tetragonal EuRhAl₄Si₂ in P4/mmm, tetragonal / DFT (r2SCAN) / unscreened Drude ħω_p: 3.27 eV / lowest principal unscreened plasma frequency: 2.98 eV / lowest bulk plasmon energy: 15.94 eV / absorptance averaged over the solar spectrum in the opaque limit: 45 % / visible light transmittance of a 10 nm film: 22 % / spectral extent of optical hyperbolicity: 0.00 eV
tetragonal CuGaRhO₄ in P4₁22, tetragonal / DFT (r2SCAN) / site-resolved magnetic moment (Cu): 0.55 μ_B / site-resolved magnetic moment (Rh): 0.16 μ_B
cubic TaO (tantalum monoxide) in Pm3̄m, cubic / DFT (PBEsol) / magnetization M: 0.00 μ_B/atom
monoclinic LiBiW₂O₈ in P2/c, monoclinic / DFT (r2SCAN) / theoretical energy band gap: 2.60 eV
rhombohedral Mg₄ZnSe₅ in R3m, rhombohedral / r2SCAN+rVV10 / principal component of the electric field gradient at the zinc site: -0.77 ×10²¹ V/m² / η_Q(Zn): 0.00 / Zn NQCC (absolute value): 2.28 MHz / highest-frequency Zn NQR line: 0.685 MHz
La2Y2S3 in C2/m / r2SCAN+rVV10 / spectral extent of optical hyperbolicity: 0.00 eV / mean imaginary part of the interband dielectric function from 800 to 2500 nm: 30
tetragonal ZnGaAlS₄ in I4̄, tetragonal, temperature: 600 K / DFT (r2SCAN) / κ_L along a: 5.5 W/(m·K) / κ_ph ∥ b: 5.5 W/(m·K) / lattice thermal conductivity along [001]: 7.0 W/(m·K)
triclinic Sr₄CoMn₂O₉ in P1, triclinic / r2SCAN+U / convex hull distance ΔE_hull: 0.0 meV per atom / ρ_calc: 5.33 g cm⁻³
orthorhombic MgAuO₂ in Cmmm, orthorhombic / HSE06 with spin–orbit coupling / relaxation-time-normalized electrical conductivity of the undoped crystal parallel to the a axis at 300 K: 0.0045 ×10¹⁸ per Ω m s / relaxation-time-normalized electrical conductivity of the undoped crystal parallel to the a axis at 600 K: 0.40 ×10¹⁸ per Ω m s / relaxation-time-normalized electrical conductivity of the undoped crystal parallel to the a axis at 900 K: 2.0 ×10¹⁸ per Ω m s / relaxation-time-normalized electrical conductivity of the undoped crystal parallel to the b axis at 300 K: 0.0022 ×10¹⁸ per Ω m s / relaxation-time-normalized electrical conductivity of the undoped crystal parallel to the b axis at 600 K: 0.17 ×10¹⁸ per Ω m s / relaxation-time-normalized electrical conductivity of the undoped crystal parallel to the b axis at 900 K: 0.79 ×10¹⁸ per Ω m s
Tl2Ge2O7 in P21/c / DFT (r2SCAN) / highest hole effective mass in any crystal direction: 6.61 m₀ / energy separation to the next band at the valence band maximum: 0.27 eV / smallest energy separation to the next band among states near the valence band maximum: 0.08 eV / abs(E_v↑ − E_v↓): 0.00 eV
LiCa2Mn2P3 in P63/mmc / DFT (r2SCAN) / ρ_calc: 3.09 g cm⁻³ / decomposition energy ΔE_d (compound minus competing phases): 21 meV per atom / cohesive energy of the solid: 3.84 eV atom⁻¹
tetragonal Rb₂NaMnF₆(100) surface in I4/mmm, tetragonal, 8.8 Å thick / DFT (PBEsol) / largest on-site spin moment: 3.333 μ_B